Computed values

With r2SCAN+rVV10, we obtain for cubic TmMg(110)/orthorhombic Ag3Sn(100) an ideal work of separation of 2.25 J/m², a minimum atom–atom distance between film and substrate of 2.81 Å and a contact potential difference of -0.67 eV.
Calculations on rhombohedral RbYS2(10-11)/tetragonal SnO2(100) with r2SCAN+rVV10 yield an ideal work of separation of 0.638 J/m², a minimum atom–atom distance between film and substrate of 2.33 Å and an interface dipole of -2.22 eV.
With r2SCAN+rVV10, we obtain for cubic K2PtCl6(111)/trigonal ZrSe2(0001) an ideal work of separation of 0.266 J/m², a minimum atom–atom distance between film and substrate of 3.35 Å and an interface dipole of -0.102 eV.
With r2SCAN+rVV10, we obtain for Cu3Au(111)/C49-type TiSi2(001) an ideal work of separation of 2.84 J/m², a work of adhesion (capped at twice the metal surface energy) of 2.84 J/m², a wetting angle θ of 42 ° and an interlayer distance at the interface of 1.96 Å.